Simulation summary

* AsCo6MgP3 [Amm2]: r²SCAN net magnetic moment 0.2 μB per atom
* AgCo(11-20) slab [P3m1], 6.7 Å film: HSE12 (remark: doubtful: the cells may be in different spin or electronic states, so their differences needn't come from the stated change) net magnetic moment 1.0 μB per atom
* Ag32RuY31 [Im-3m]: r²SCAN net magnetic moment 0.0 μB per atom
* Ba7O24Pb4SrTi4 [Pmm2]: r²SCAN net magnetic moment 0.0 μB per atom
* MnFe2Pd3 [P4/mmm]: PBEsol (remark: not the ground state) net magnetic moment 1.8 μB per atom
* Sr3Sc2Ir2O12 [P42/n]: r²SCAN net magnetic moment 0.0 μB per atom
* EuGe2N4Sr [I-4]: r²SCAN net magnetic moment 0.9 μB per atom
* Ca2O3V [Immm]: r2SCAN+U net magnetic moment 0.0 μB per atom
* BrMoNdO4 [P-1]: HSE06 (remark: 4f moments left out) net magnetic moment 0.0 μB per atom
* BaSrZrMnO6 [F-43m], spins 120° spiral: r²SCAN net magnetic moment 0.0 μB per atom
* MoTi2 [C2/m]: r²SCAN net magnetic moment 0.0 μB per atom
* BeGeLu [P-6m2]: r2SCAN+rVV10 net magnetic moment 0.0 μB per atom
* Sc3Fe4P4 [Immm]: r²SCAN net magnetic moment 0.0 μB per atom
* L12 Cu3Fe [Pm-3m]: EV93 (remark: not the ground state) net magnetic moment 0.7 μB per atom
* CdEuGeS4 [Ama2]: RPBE (remark: in its own antiferromagnetic order) net magnetic moment 0.0 μB per atom
* MgO4Pr2 [I4/mmm]: r²SCAN (remark: 4f moments left out) net magnetic moment 0.0 μB per atom
* Co8TiMn3Ga4 [Pm-3m]: LDA net magnetic moment 0.8 μB per atom
* Br6CaRbTi [C2/c]: r2SCAN+U+rVV10 net magnetic moment 0.1 μB per atom
* Ir2CoNi, (100) film, about 7 Å thick: PBEsol net magnetic moment 0.5 μB per atom
* FeLu3MnO14Sb3 [R-3m]: HSE06 (remark: not the ground state) net magnetic moment 0.4 μB per atom
* MoO6Sc2 [P42/mnm]: r2SCAN+U net magnetic moment 0.0 μB per atom
* EuPt2(SO4)4 [C2/m]: r²SCAN net magnetic moment 0.2 μB per atom
* AgCo2Ga2 [P-3m1]: LDA net magnetic moment 0.0 μB per atom
* CaCo2Ga2 [P4/nmm]: r²SCAN net magnetic moment 0.0 μB per atom